DFT-r2SCAN gives Ti5ZnSb3 (P63/mcm) a per-atom electron population of the occupied Sb(5p) states of 3.7 and a band center ε_5p − E_F of occupied Sb states of -4.01 eV.
DFT-r2SCAN predicts that hexagonal LaK₃Si₂O₇ (P6₃/mmc, No. 194) has a per-atom electron population of the occupied Si(3p) states of 0.9, a centroid of the occupied Si 3p PDOS (E_VBM = 0) of -3.50 eV, a per-atom electron population of the occupied O(2p) states of 5.1 and a centroid of the occupied O 2p PDOS (E_VBM = 0) of -1.95 eV.